Calculated properties

Formula, Symmetry, Theory, Result
double perovskite La₂MgSnO₆, -, r2SCAN, rigidity modulus 78 GPa; elastic modulus (E) 198 GPa
LiAgF₄, C2/c, r2SCAN, rigidity modulus 22 GPa; elastic modulus (E) 56 GPa
half-Heusler TaRhSn, -, r2SCAN, rigidity modulus 76 GPa; elastic modulus (E) 201 GPa
KNa₂SbCl₆, R3, r2SCAN+rVV10, rigidity modulus 6.6 GPa; elastic modulus (E) 17.9 GPa; negative ratio of transverse to axial strain 0.36; density 2.53 g/cm^3; bulk modulus (K) 21.0 GPa; A^U 0.68
Pr₄GaGe₃, Pmm2, PBEsol, rigidity modulus 44 GPa; elastic modulus (E) 109 GPa
Pt5InBi, P4/mmm, r2SCAN, rigidity modulus 46.7 GPa; elastic modulus (E) 128 GPa; negative ratio of transverse to axial strain 0.37; density 16.9 g/cm^3; bulk modulus (K) 170 GPa; A^U 0.58
Sc₂PdGa₈, P4/mmm, r2SCAN, rigidity modulus 38 GPa; elastic modulus (E) 101 GPa
Sc3NiC4, Immm, r2SCAN, rigidity modulus 132 GPa; elastic modulus (E) 320 GPa